Computed values

Ca2In2Ga (C2/m) by r2SCAN meta-GGA → field gradient Vzz (Ga) 2.05 ×10²¹ V/m², field gradient's asymmetry (Ga) 0.72, quadrupole coupling size (Ga) 8.47 MHz, highest NQR line (Ga) 4.59 MHz
W2Co3P (P6_3/mmc) by r2SCAN meta-GGA → field gradient Vzz (P) -3.79 ×10²¹ V/m², field gradient's asymmetry (P) 0.00
Sr2Pd3Sb2 (P2_1/c) by r2SCAN+rVV10 → field gradient Vzz (Sr) -2.92 ×10²¹ V/m², field gradient's asymmetry (Sr) 0.98, quadrupole coupling size (Sr) 21.5 MHz, highest NQR line (Sr) 3.29 MHz, field gradient Vzz (Sb) 23.6 ×10²¹ V/m², field gradient's asymmetry (Sb) 0.30
Ta4ZnSiC2 (P-6m2) by r2SCAN meta-GGA → field gradient Vzz (Zn) -8.23 ×10²¹ V/m², field gradient's asymmetry (Zn) 0.00, quadrupole coupling size (Zn) 24.3 MHz, highest NQR line (Zn) 7.29 MHz, field gradient Vzz (Si) -4.09 ×10²¹ V/m², field gradient's asymmetry (Si) 0.00
Y6InGe2Se3 (C2/m) by r2SCAN+rVV10 → field gradient Vzz (In) -19.8 ×10²¹ V/m², field gradient's asymmetry (In) 0.08, quadrupole coupling size (In) 369 MHz, highest NQR line (In) 61.4 MHz, field gradient Vzz (Ge) 3.41 ×10²¹ V/m², field gradient's asymmetry (Ge) 0.15
CrFe3P4 (Pm) by r2SCAN meta-GGA → field gradient Vzz (Cr) 4.32 ×10²¹ V/m², field gradient's asymmetry (Cr) 0.43, quadrupole coupling size (Cr) 15.7 MHz, highest NQR line (Cr) 8.07 MHz
CsKVS3 (C2/m) by r2SCAN+rVV10 → field gradient Vzz (Cs) 1.81 ×10²¹ V/m², field gradient's asymmetry (Cs) 0.31, quadrupole coupling size (Cs) 0.150 MHz, highest NQR line (Cs) 0.032 MHz, field gradient Vzz (K) -0.94 ×10²¹ V/m², field gradient's asymmetry (K) 0.24
Mg5TiPt6 (Immm) by r2SCAN meta-GGA → field gradient Vzz (Ti) -1.52 ×10²¹ V/m², field gradient's asymmetry (Ti) 0.93, quadrupole coupling size (Ti) 9.07 MHz, highest NQR line (Ti) 1.76 MHz
CsCdAuSe2 (Cmme) by r2SCAN+rVV10 → field gradient Vzz (Se) 8.77 ×10²¹ V/m², field gradient's asymmetry (Se) 0.88
MgV4AlC2 (P-6m2) by r2SCAN meta-GGA → field gradient Vzz (Mg) -1.32 ×10²¹ V/m², field gradient's asymmetry (Mg) 0.00, quadrupole coupling size (Mg) 6.35 MHz, highest NQR line (Mg) 1.90 MHz, field gradient Vzz (Al) -3.68 ×10²¹ V/m², field gradient's asymmetry (Al) 0.00
AgCrTe4 (P2/m) by r2SCAN+rVV10 → field gradient Vzz (Ag) 7.93 ×10²¹ V/m², field gradient's asymmetry (Ag) 0.25, field gradient Vzz (Cr) -1.25 ×10²¹ V/m², field gradient's asymmetry (Cr) 0.80, quadrupole coupling size (Cr) 4.53 MHz, highest NQR line (Cr) 2.50 MHz
CuCdF5 (P-1) by r2SCAN meta-GGA → field gradient Vzz (Cd) -6.43 ×10²¹ V/m², field gradient's asymmetry (Cd) 0.78